First-principles data

[DFT (r2SCAN)] Co2PdPt [Cmmm]: magnetisation = 1.07 T, spin polarisation at Fermi level = -56 %
[DFT (r2SCAN)] Sc6C2AsS3 [C2/m]: resistivity times mean free path along worst axis = 40.7 ×10⁻¹⁶ Ω m²
[r2SCAN+rVV10] Tl3Ga5O12 [Cm]: density = 7.60 g/cm³, energy above competing phases = 56 meV/atom, cohesive energy = 4.42 eV/atom
[hybrid DFT (HSE06)] InOCl [Pmmn]: theoretical layer band gap = 4.30 eV
[DFT (r2SCAN)] monoclinic TaVCo2Ge2 [Pm]: electron mass (at 2° from the normal to the ab plane) = 0.37 m_e, electron mass (along b) = 0.72 m_e, electron mass (at 2° from a) = 0.77 m_e
[r2SCAN+rVV10] BaAgAuSiTe4 [C2]: energy of formation = -0.60 eV/atom
[DFT (r2SCAN)] HfMoMn4 [F-43m]: shear modulus = 83.4 GPa, Young's modulus = 200 GPa, Poisson ratio = 0.20, density = 9.20 g/cm³, hydrostatic bulk modulus = 110 GPa, universal anisotropy index = 0.01
[r2SCAN+rVV10] I4/mmm Sr4As2O(101) deposited on P63/mmc LaSeF(0001): work of separation = 1.41 J/m², shortest distance across = 2.16 Å, interface dipole = -0.31 eV
[r2SCAN+rVV10] HgMnSe2 [R-3m]: mean Bader charge (Hg) = 0.07 e, mean Bader charge (Mn) = 1.15 e, mean Bader charge (Se) = -0.61 e
[PET-MAD-S 1.6 (machine-learned potential)] tetragonal ordered Mg0.5Cd0.5At2 [I-4], 1/1 superlattice (remark: doubtful: it relaxed to a cell whose proportions differ from the given one's by over 8%): bulk modulus = 9 GPa
[DFT (r2SCAN)] monoclinic Ba2SrUO6 [P21/c], calculated at 300 K: median free path (heat carriers) = 21 nm, median speed (heat carriers) = 2.3 km/s, median lifetime (heat carriers) = 8.9 ps
[r2SCAN+rVV10] Ba(SH)I [P63mc]: hole mass (in the ab plane) = 5.3 m_e, hole mass (along c) = 2.5 m_e
[DFT (r2SCAN)] Ac3RuO8 [C2/m]: sizes of spin moments (with spin-orbit coupling, Ru) = 0.47 μB
[r2SCAN+rVV10] orthorhombic RbGdCdSe3 [Cmcm]: net moment = 0.00 μB/atom
[DFT (r2SCAN)] orthorhombic BaSi6 [Cmcm]: highest phonon energy = 51 meV
[rVV10] tetragonal VSiTe [P4/nmm], isolated sheet, 2 monolayers: cleavage energy = 0.52 J/m2
[r2SCAN+U] monoclinic CaCo3O(PO4)3 [P21/m]: electrons per atom (filled shells, Co 3d) = 6.8, band centre from the valence band top (filled shells, Co 3d) = -4.74 eV, electrons per atom (filled shells, P 3p) = 1.0, band centre from the valence band top (filled shells, P 3p) = -5.25 eV, electrons per atom (filled shells, O 2p) = 5.1, band centre from the valence band top (filled shells, O 2p) = -3.08 eV
[PBEsol+DMFT] Zn4CoIr7 [C2]: largest lasting moment of a d shell in the paramagnet = 0.787 μB, largest instantaneous moment of a d shell = 1.582 μB, mass enhancement of the quasiparticles = 1.332
[DFT (r2SCAN)] tetragonal Bi2O3 [P42/m]: density = 8.71 g/cm³, energy above competing phases = 162 meV/atom, cohesive energy = 3.74 eV/atom; vs experiment: Bi2O3 (P21/c): cohesive energy 1735.6 kJ/mol (298.15 K, enthalpy of atomisation at 298 K); Bi2O3 (bismite, P21/c): density 9.37 g/cm³
[r2SCAN with spin–orbit coupling] trigonal K2PtC2 [P-3m1] (remark: The undoped crystal's own electrons and holes change the coefficient by 10 μV/K or more up to 10¹⁸ per cm³ at 600 K and up to 10¹⁹ at 900 K, and the second set's often at heavier doping and lower temperature too. Those values hang on the gap, and on giving electrons and holes the same relaxation time. r2SCAN usually makes a gap too narrow. HSE06 gives these bands a gap of 1.32 eV): undoped conductivity over relaxation time (600 K) = 0.015 ×10¹⁸ per Ω m s, undoped conductivity over relaxation time (900 K) = 0.30 ×10¹⁸ per Ω m s
[DFT (r2SCAN)] GaZr4N3 [P63/mmc]: electrons per atom (filled shells, N 2p) = 4.1, band centre from the Fermi level (filled shells, N 2p) = -5.42 eV
[r2SCAN+rVV10] Immm Na2PtO2(001) deposited on F-43m SiC(110): work of separation = 2.27 J/m², shortest distance across = 1.84 Å, interface dipole = -5.27 eV
[HSE06+BSE] BaZnBO3F [P-6]: refractive index at 589 nm with excitons = 1.803
[r2SCAN+rVV10] monoclinic Na3Mn2PaTe6 [C2/m]: volume = 28.9 Å³/atom
[r2SCAN+U] rhombohedral NiIrF6 [R-3], calculated at 600 K: cubic forces at classical thermal displacements percent of harmonic = 25, four phonon percent of heat carrying phonons scattering = 16, tunnelling percent of conductivity = 10
[DFT (r2SCAN)] orthorhombic CuZnRhO4 [Imma], calculated at 300 K: lattice thermal conductivity within one 100 nm grain (a) = 8.5 W/(m K), lattice thermal conductivity within one 100 nm grain (b) = 12 W/(m K), lattice thermal conductivity within one 100 nm grain (c) = 8.8 W/(m K)
[DFT (r2SCAN)] cubic Cu4(SO4)Te(100) [P213]: surface energy = 0.31 J/m2
[DFT (r2SCAN)] monoclinic Cu2UO2(PO4)2 [C2/m], v_{U}⁰ defect, uranium-rich environment: defect formation energy = 18.24 eV
[r2SCAN+U+rVV10 shifted to the HSE06 gap] humboldtine (FeC2O4·2H2O): refractive index at 589 nm (at 3° from a) = 1.52, refractive index at 589 nm (nearly perpendicular to the ab plane) = 1.64, refractive index at 589 nm (along b) = 1.82
[hybrid DFT (HSE06)] monoclinic Ag2ZnSnTeS3 [Cm]: theoretical band gap = 0.91 eV
[DFT (r2SCAN)] EuGdMg2 [P4/mmm]: permittivity at 633 nm (ε1) = -0.80, permittivity at 633 nm (ε2) = 12
[vdW-DF3-opt2] BaPtZnIn [R3m], (11-20) surface, 4.5 Å film (remark: doubtful: it includes the strain energy of another functional's geometry): surface energy = 0.74 J/m2